r2SCAN's bands fitted to HSE06's (with spin-orbit coupling) run on NbHS2 (P63/mmc, #194), temperature: 300, bands: hse06, carriers: holes, doping: 19 finished: energy gap Eg of the band structure used, at the HSE06+SOC level = 2.29 eV
r2SCAN's bands fitted to HSE06's (with spin-orbit coupling) run on BeO (Pbca), temperature: 300, bands: hse06, carriers: holes, doping: 19 finished: energy gap Eg of the band structure used, at the HSE06+SOC level = 9.19 eV